Simulation summary

Calculations on Lu₆WO₁₂ (space group R-3) with PET-OMAD-S (machine-learned potential) yield a unit-cell volume (hexagonal axes) of 734.5 Å³ and a number of formula units Z of 3.

Calculations on La₃MgAlSe₇ (space group P6₃) with r2SCAN yield a unit-cell volume (24 atoms) of 631.2 Å³.